First-principles data

At the GGA-PBEsol level, Be1 Ge2 N4 Zn1 [Aem2] (remark: doubtful) shows a reciprocal of the direction-averaged inverse hole effective mass of 0.984 mₑ.
According to rVV10, COS [R3m] (-1% biaxial strain in the (10-10) plane) (remark: doubtful) has a reciprocal of the direction-averaged inverse hole effective mass of 3.433 mₑ.
According to DFT-LDA, C2H4N2O2 [P21/c] (at 1.5 GPa) has a reciprocal of the direction-averaged inverse hole effective mass of 2.508 mₑ.
According to r²SCAN, Mg2 Se5 Te1 Zn4 [Cm] has a reciprocal of the direction-averaged inverse hole effective mass of 0.383 mₑ.